DFT results

[rVV10] C4H10N2S4 (P21/c), +4.5% shear strain between [010] and [001]: calculated band gap = 0.37 eV
[r2SCAN] NbIr (P4/mmm), +1.6% biaxial strain in the (110) plane: calculated band gap = 0.00 eV; vs experiment: unstrained NbIr (phase not stated): band gap = 0 eV (a metal, no gap)